DFT results

[r2SCAN] TiPd5Zn4 (space group P4/mmm, #123): 11 component of the elastic stiffness tensor in Voigt notation = 247 GPa, 12 component of the elastic stiffness tensor in Voigt notation = 97.5 GPa, 13 component of the elastic stiffness tensor in Voigt notation = 145 GPa, 33 component of the elastic stiffness tensor in Voigt notation = 194 GPa, 44 component of the elastic stiffness tensor in Voigt notation = 86.9 GPa, 66 component of the elastic stiffness tensor in Voigt notation = 54.6 GPa
[r2SCAN] FeTeS (space group Pmn21, #31): 44 component of the elastic stiffness tensor in Voigt notation = 112 GPa, 55 component of the elastic stiffness tensor in Voigt notation = 97.1 GPa, 66 component of the elastic stiffness tensor in Voigt notation = 72.9 GPa
[r2SCAN] Pr3Os (space group Pnma): 11 component of the elastic stiffness tensor in Voigt notation = 88.7 GPa, 12 component of the elastic stiffness tensor in Voigt notation = 39.4 GPa, 13 component of the elastic stiffness tensor in Voigt notation = 40.4 GPa, 22 component of the elastic stiffness tensor in Voigt notation = 65.8 GPa, 23 component of the elastic stiffness tensor in Voigt notation = 35.3 GPa, 33 component of the elastic stiffness tensor in Voigt notation = 64.1 GPa
[r²SCAN+rVV10] BaAg2Se2 (space group C2/c): 11 component of the elastic stiffness tensor in Voigt notation = 62.7 GPa, 12 component of the elastic stiffness tensor in Voigt notation = 49.1 GPa, 13 component of the elastic stiffness tensor in Voigt notation = 32.5 GPa, 22 component of the elastic stiffness tensor in Voigt notation = 68.2 GPa, 23 component of the elastic stiffness tensor in Voigt notation = 17.1 GPa, 33 component of the elastic stiffness tensor in Voigt notation = 74.8 GPa
[r2SCAN] Cu2MgSnS4 (space group I-42m, #121): 11 component of the elastic stiffness tensor in Voigt notation = 92.5 GPa, 12 component of the elastic stiffness tensor in Voigt notation = 63.9 GPa, 13 component of the elastic stiffness tensor in Voigt notation = 59.8 GPa, 33 component of the elastic stiffness tensor in Voigt notation = 92.4 GPa, 44 component of the elastic stiffness tensor in Voigt notation = 35.9 GPa, 66 component of the elastic stiffness tensor in Voigt notation = 41.5 GPa
[r2SCAN] Pt7In3 (space group C2/m, #12): 44 component of the elastic stiffness tensor in Voigt notation = 65.7 GPa, 55 component of the elastic stiffness tensor in Voigt notation = 41.3 GPa, 66 component of the elastic stiffness tensor in Voigt notation = 70.1 GPa, 15 component of the elastic stiffness tensor in Voigt notation = 11.3 GPa, 25 component of the elastic stiffness tensor in Voigt notation = 9.1 GPa, 35 component of the elastic stiffness tensor in Voigt notation = -9.0 GPa
[r²SCAN+rVV10 and r²SCAN] Ga2AlAsSe3 (space group Cm, #8): 11 component of the elastic stiffness tensor in Voigt notation = 96.8 GPa, 12 component of the elastic stiffness tensor in Voigt notation = 13.0 GPa, 13 component of the elastic stiffness tensor in Voigt notation = 21.7 GPa, 22 component of the elastic stiffness tensor in Voigt notation = 112 GPa, 23 component of the elastic stiffness tensor in Voigt notation = 28.9 GPa, 33 component of the elastic stiffness tensor in Voigt notation = 89.7 GPa
[r2SCAN] KVTeO5 (space group P21/c, #14): 11 component of the elastic stiffness tensor in Voigt notation = 65.6 GPa, 12 component of the elastic stiffness tensor in Voigt notation = 23.6 GPa, 13 component of the elastic stiffness tensor in Voigt notation = 35.1 GPa, 22 component of the elastic stiffness tensor in Voigt notation = 44.6 GPa, 23 component of the elastic stiffness tensor in Voigt notation = 10.7 GPa, 33 component of the elastic stiffness tensor in Voigt notation = 89.2 GPa